- Pd2PtSe in Cmcm: r2SCAN rigidity modulus 20 GPa, modulus of elasticity in tension 57 GPa
- Sc3Te in Cmcm: r2SCAN rigidity modulus 40.5 GPa, modulus of elasticity in tension 102 GPa, Poisson ratio (ν) 0.26, density 4.59 g/cc, bulk modulus B 69.4 GPa, A^U 0.31